First-principles data

DFT (r2SCAN) run on LiBa2AlSi2 in Ibam finished: formation energy relative to the convex hull = 0.0 meV/atom, cohesive energy per atom = 3.57 eV/atom, N(EF) = 0.08 per eV per atom, bare Sommerfeld coefficient = 1.08 mJ/(mol K²), ρ = 3.79 g/cc
DFT (r2SCAN) run on Mg2In4Ga in P1 finished: formation energy relative to the convex hull = 72 meV/atom, cohesive energy per atom = 2.30 eV/atom, N(EF) = 0.37 per eV per atom, bare Sommerfeld coefficient = 6.16 mJ/(mol K²), ρ = 5.93 g/cc
DFT (r2SCAN) run on CrPt6Ag in P4/mmm finished: formation energy relative to the convex hull = 22 meV/atom, cohesive energy per atom = 5.23 eV/atom, N(EF) = 0.97 per eV per atom, bare Sommerfeld coefficient = 18.32 mJ/(mol K²), ρ = 18.17 g/cc, ΔEf with SOC = -0.160 eV/atom
DFT (r2SCAN) run on LaFeCoAs2 in I-4m2 finished: formation energy relative to the convex hull = 170 meV/atom, cohesive energy per atom = 4.52 eV/atom, N(EF) = 0.48 per eV per atom, bare Sommerfeld coefficient = 5.60 mJ/(mol K²), ρ = 7.32 g/cc
r2SCAN+rVV10 run on MgBi2 in I4/mmm finished: formation energy relative to the convex hull = 142 meV/atom, cohesive energy per atom = 2.33 eV/atom, N(EF) = 0.42 per eV per atom, bare Sommerfeld coefficient = 2.97 mJ/(mol K²), ρ = 8.56 g/cc, ΔEf with SOC = -0.024 eV/atom
DFT (r2SCAN) run on Ca8RhAu2 in C2/m finished: formation energy relative to the convex hull = 59 meV/atom, cohesive energy per atom = 3.05 eV/atom, N(EF) = 0.71 per eV per atom, bare Sommerfeld coefficient = 18.5 mJ/(mol K²), ρ = 3.77 g/cc, ΔEf with SOC = -0.422 eV/atom
DFT (r2SCAN) run on CoNi3Rh in C2/c finished: formation energy relative to the convex hull = 14 meV/atom, cohesive energy per atom = 4.82 eV/atom, N(EF) = 0.95 per eV per atom, bare Sommerfeld coefficient = 11.25 mJ/(mol K²), ρ = 9.88 g/cc
DFT (r2SCAN) run on La2Ni2SbP in P-6m2 finished: formation energy relative to the convex hull = 77 meV/atom, cohesive energy per atom = 4.92 eV/atom, N(EF) = 0.45 per eV per atom, bare Sommerfeld coefficient = 6.42 mJ/(mol K²), ρ = 7.01 g/cc, ΔEf with SOC = -1.073 eV/atom
DFT (r2SCAN) run on ScHfRhPd in F-43m finished: formation energy relative to the convex hull = 70 meV/atom, cohesive energy per atom = 5.84 eV/atom, N(EF) = 0.71 per eV per atom, bare Sommerfeld coefficient = 6.72 mJ/(mol K²), ρ = 10.29 g/cc, ΔEf with SOC = -0.860 eV/atom
DFT (r2SCAN) run on Ti3AgC in Cmcm finished: formation energy relative to the convex hull = 56 meV/atom, cohesive energy per atom = 5.33 eV/atom, N(EF) = 0.78 per eV per atom, bare Sommerfeld coefficient = 9.20 mJ/(mol K²), ρ = 5.93 g/cc
DFT (r2SCAN) run on Ag6InGa2 in P-1 finished: formation energy relative to the convex hull = 43 meV/atom, cohesive energy per atom = 2.80 eV/atom, N(EF) = 0.22 per eV per atom, bare Sommerfeld coefficient = 4.77 mJ/(mol K²), ρ = 9.29 g/cc
DFT (r2SCAN) run on CuNbSe2 in P63mc finished: formation energy relative to the convex hull = 65 meV/atom, cohesive energy per atom = 4.55 eV/atom, N(EF) = 0.03 per eV per atom, bare Sommerfeld coefficient = 0.28 mJ/(mol K²), ρ = 6.92 g/cc
r2SCAN+rVV10 run on Na2UPuTe4 in P2/m finished: formation energy relative to the convex hull = 0.0 meV/atom, cohesive energy per atom = 4.02 eV/atom, N(EF) = 0.30 per eV per atom, bare Sommerfeld coefficient = 5.60 mJ/(mol K²), ρ = 6.63 g/cc, ΔEf with SOC = -1.241 eV/atom
r2SCAN+rVV10 run on Cs2Se2Br in C2/m finished: formation energy relative to the convex hull = 111 meV/atom, cohesive energy per atom = 2.92 eV/atom, N(EF) = 0.019 per eV per atom, bare Sommerfeld coefficient = 0.25 mJ/(mol K²), ρ = 4.08 g/cc
DFT (r2SCAN) run on Pt5CuZn6 in Cmmm finished: formation energy relative to the convex hull = 6 meV/atom, cohesive energy per atom = 3.98 eV/atom, N(EF) = 0.23 per eV per atom, bare Sommerfeld coefficient = 6.4 mJ/(mol K²), ρ = 14.21 g/cc, ΔEf with SOC = -0.521 eV/atom
DFT (r2SCAN) run on La5Ga4Al in P4/mmm finished: formation energy relative to the convex hull = 72 meV/atom, cohesive energy per atom = 4.03 eV/atom, N(EF) = 0.39 per eV per atom, bare Sommerfeld coefficient = 9.1 mJ/(mol K²), ρ = 6.15 g/cc
DFT (r2SCAN) run on TaNbNi in Fddd finished: formation energy relative to the convex hull = 18 meV/atom, cohesive energy per atom = 6.54 eV/atom, N(EF) = 1.15 per eV per atom, bare Sommerfeld coefficient = 8.10 mJ/(mol K²), ρ = 11.86 g/cc, ΔEf with SOC = -0.198 eV/atom
DFT (r2SCAN) run on RhIrPd in P-3m1 finished: formation energy relative to the convex hull = 29 meV/atom, cohesive energy per atom = 5.54 eV/atom, N(EF) = 1.34 per eV per atom, bare Sommerfeld coefficient = 9.51 mJ/(mol K²), ρ = 15.59 g/cc, ΔEf with SOC = 0.009 eV/atom
r2SCAN+rVV10 run on Y5Zn2Te2 in Cmce finished: formation energy relative to the convex hull = 6 meV/atom, cohesive energy per atom = 4.23 eV/atom, N(EF) = 0.63 per eV per atom, bare Sommerfeld coefficient = 13.32 mJ/(mol K²), ρ = 5.80 g/cc, ΔEf with SOC = -0.886 eV/atom
DFT (r2SCAN) run on Pd2PtSn8 in P-1 finished: formation energy relative to the convex hull = 114 meV/atom, cohesive energy per atom = 3.82 eV/atom, N(EF) = 0.47 per eV per atom, bare Sommerfeld coefficient = 12.2 mJ/(mol K²), ρ = 8.26 g/cc, ΔEf with SOC = -0.182 eV/atom
DFT (r2SCAN) run on Zr6Ru5Zn in Immm finished: formation energy relative to the convex hull = 36 meV/atom, cohesive energy per atom = 6.21 eV/atom, N(EF) = 0.34 per eV per atom, bare Sommerfeld coefficient = 9.7 mJ/(mol K²), ρ = 8.83 g/cc
DFT (r2SCAN) run on WRhPt6 in I4/mmm finished: formation energy relative to the convex hull = 37 meV/atom, cohesive energy per atom = 6.13 eV/atom, N(EF) = 1.10 per eV per atom, bare Sommerfeld coefficient = 20.64 mJ/(mol K²), ρ = 20.02 g/cc, ΔEf with SOC = -0.189 eV/atom
DFT (r2SCAN) run on Y4Cu3In in R-3m finished: formation energy relative to the convex hull = 54 meV/atom, cohesive energy per atom = 4.12 eV/atom, N(EF) = 0.66 per eV per atom, bare Sommerfeld coefficient = 12.48 mJ/(mol K²), ρ = 6.15 g/cc
DFT (r2SCAN) run on Y4RuGa in C2/c finished: formation energy relative to the convex hull = 53 meV/atom, cohesive energy per atom = 4.68 eV/atom, N(EF) = 0.84 per eV per atom, bare Sommerfeld coefficient = 11.82 mJ/(mol K²), ρ = 5.50 g/cc